DFT results

Formula	Space group	Functional	D(E_F) [per eV per atom]
orthorhombic MnSiY	Pnma	r²SCAN	0.79
hexagonal Ge2In3PdSc3	P-62m	r²SCAN	0.49
monoclinic Au3Sn2Sr	C2/m	r²SCAN	0.30
tetragonal BaPt3Si	P4mm	r²SCAN	0.19
tetragonal Ga2InNi5	I4/mmm	r²SCAN	0.56
Ta3V2W3	Immm	r²SCAN	0.79
monoclinic Ag3BiF8	P2	r²SCAN	0.055
tetragonal CaCoP	P4/nmm	r2SCAN+rVV10	0.47